First-principles data

[HSE06+D3] HfZrSnS6 in No. 146, nanosheet, 2L: cleavage energy Ecl = 0.23 J m⁻²
[r2SCAN+rVV10] non-crystalline Al0.73Zr0.27O1.635 (remark: a learned potential made the glass): 300 K min. thermal conductivity (Cahill-Pohl) = 1.3 W/m·K, high-T Cahill-Watson-Pohl minimum thermal conductivity = 1.7 W/m·K, vL = 7.12 km s⁻¹, transverse sound speed cT = 3.87 km s⁻¹
[r2SCAN] NiRuIr in No. 44: real part of the dielectric constant at a wavelength of 633 nm = -28, imaginary part of the dielectric constant at a wavelength of 633 nm = 48
[r2SCAN] VIr3 in Pmmn: CIE 1976 lightness = 85, color coordinate a* = -1, b* (CIELAB color) = -2, metric chroma C*ab = 2
[r2SCAN] HfZrGe in No. 189: absolute value of eQV_zz/h at the zirconium nucleus = 13.8 MHz, highest pure quadrupole resonance frequency of zirconium = 3.69 MHz
[r2SCAN] TiMoP in No. 189: unscreened plasma energy of the conduction electrons = 2.54 eV, minimum principal-axis bare plasma energy ħω_p,min = 2.12 eV, lowest-energy plasmon = 22.04 eV, solar absorptivity of the opaque material = 44 %, VLT (10 nm film) = 13 %, width of the energy range where the principal components of Re ε differ in sign = 0.00 eV
[r2SCAN+U+rVV10] KMo2O2Cl6 in C2/m: max. atomic-sphere spin moment ms = 0.85 Bohr magnetons
[r2SCAN] TaMoO in No. 31 (remark: the magnetic order is undecided): maximum local moment m_max = 0.17 Bohr magnetons, saturation magnetization = 0.00 T, magnitude of the spin polarisation P at the Fermi energy = 0.00 %, energy of the lowest non-ferromagnetic order relative to the ferromagnetic state = 0.0 meV per magnetic atom
[r2SCAN with spin–orbit coupling] Fe2Ni in No. 71: spin magnetization μ₀M = 2.18 T
[r2SCAN] Sc3C4 in No. 128, (1 0 1) surface plane, terminated by Sc (out of ScC), with C beneath: E_vac − EF = 2.58 eV
[r2SCAN] CePu2O6 in P-3m1: magnitude of the Pu spin magnetic moment with spin-orbit coupling = 3.51 Bohr magnetons, total spin magnetization with SOC = 7.68 μB per formula unit
[r2SCAN] Ti6CrRh5 in No. 65: average volume per atom = 14.5 Å³ per atom
[r2SCAN] VNiPd6 in No. 123: absolute value of eQV_zz/h at the nickel nucleus = 42.3 MHz, highest pure quadrupole resonance frequency of nickel = 21.1 MHz
[r2SCAN] Ba2YCu4O8 in No. 65: vibrational free energy at 50 K = 52 meV per atom, vibrational free energy at 100 K = 50 meV per atom, vibrational free energy at 200 K = 38 meV per atom, vibrational free energy at 298 K = 17 meV per atom, vibrational free energy at 600 K = -86 meV per atom, vibrational free energy at 1000 K = -279 meV per atom
[r2SCAN-L] Ga3P2As in No. 156: calculated direct gap Eg,dir = 1.428 eV
[r2SCAN+rVV10] ThHTeI in R3m, at 600 K: a-axis lattice thermal conductivity = 4.3 W/m·K, κL,b = 4.3 W/m·K, lattice thermal conductivity along the c axis = 0.74 W/m·K
[r2SCAN] La2Au5Al8Si2 in No. 65: imaginary part of the interband dielectric function at 0.5 eV = 73, imaginary part of the interband dielectric function at 0.75 eV = 53, imaginary part of the interband dielectric function at 1 eV = 37, imaginary part of the interband dielectric function at 1.25 eV = 24, imaginary part of the interband dielectric function at 1.5 eV = 13, imaginary part of the interband dielectric function at 2 eV = 9.1
[r2SCAN] Ca4AsS2Cl in I4/mmm: energy above the convex hull = 20 meV per atom, cohesive energy = 4.49 eV/atom, mass density = 2.85 g/cm3
[r2SCAN+rVV10] Zn(NH3)CO3 in Pna21: electron m* (∥ a) = 0.53 m_e, me* along c = 0.67 m_e, electron effective mass me* along the b direction = 0.67 m_e
[r2SCAN+rVV10 shifted to the HSE06 gap] C10H7NS in No. 2: n (λ = 589 nm, E at 19° to b) = 1.56, refractive index n for 589 nm light polarised at 24° to the c axis = 2.10, index of refraction at 18° to the a-axis for a wavelength of 589 nm = 2.14
[r2SCAN+U] CuMg14NiO16 in P4/mmm: closest Mg–O contact distance = 2.08 Å, closest Cu–O contact distance = 2.10 Å, closest Ni–O contact distance = 2.10 Å
[r2SCAN+rVV10] SnBrCl in No. 62: hole effective mass along b = 1.0 m_e, mh* along a = 1.2 m_e, m*h,∥c = 3.0 m_e
[r2SCAN] Sr3YB24 in No. 47: unscreened plasma energy of the conduction electrons = 2.92 eV, minimum principal-axis bare plasma energy ħω_p,min = 1.58 eV, lowest-energy plasmon = 1.16 eV, threshold photon energy ħω_ib for interband absorption = 2.29 eV, width of the transparent region above the plasmon frequency = 1.13 eV, solar absorptivity of the opaque material = 69 %
[r2SCAN] BaTa8O14 in No. 55: average volume per atom = 12.4 Å³ per atom